{"compound": "wurtzite-derived Mg2PN3", "method": "PBEsol", "volume of the unit cell [Å³]": 259.4, "number of formula units Z": 4}
{"compound": "NaLiCdTe2", "space_group": "Cmc2_1, orthorhombic", "method": "r2SCAN+rVV10", "volume of the unit cell (20 atoms) [Å³]": 549.6}
{"compound": "NbBr5 (niobium pentabromide)", "space_group": "I4/m, tetragonal", "method": "r2SCAN+D3(BJ)", "volume of the unit cell (12 atoms) [Å³]": 371.3, "volume per atom [Å³]": 30.94}
{"compound": "BaTe2O6", "space_group": "Cmcm, orthorhombic", "method": "r2SCAN+rVV10", "volume of the unit cell (Z = 4) [Å³]": 519.8}
{"compound": "Au2Cu", "space_group": "P-62m, hexagonal", "method": "r2SCAN", "volume of the unit cell (9 atoms) [Å³]": 140.7}
{"compound": "Eu4In2C", "space_group": "I4_1/amd, tetragonal", "method": "PBE+U", "volume of the unit cell (28 atoms) [Å³]": 844.8}
{"compound": "MgHF", "space_group": "Pmn2_1, orthorhombic", "method": "r2SCAN", "volume of the unit cell (Z = 2) [Å³]": 62.55, "volume per atom [Å³]": 10.43}
{"compound": "chalcopyrite copper aluminum ditelluride", "method": "LDA", "volume of the unit cell [Å³]": 420.5, "number of atoms in the cell": 16}